Simulation summary

Sr3LaBi3 (space group C2) by phonons at Γ and the response to a field (r2SCAN+rVV10) → total (electronic + ionic) dielectric constant passed to AMSET 23.9, ħω_po 15 meV
calcite-type AlBO3 by the RPA on formation and cohesion (on r2SCAN's orbitals) → RPA energy of formation ΔEf -3.04 eV atom⁻¹, cohesive energy E_coh from ACFDT-RPA 6.27 eV atom⁻¹
tetragonal Y5Rh4Zn (space group P4/mmm, tetragonal) by r2SCAN → hyperbolic window width 0.00 eV, average interband ε₂ between 800 and 2500 nm 38
trigonal ScAlSi2 (space group P-3m1, trigonal) by HSE06 → E_form -0.36 eV atom⁻¹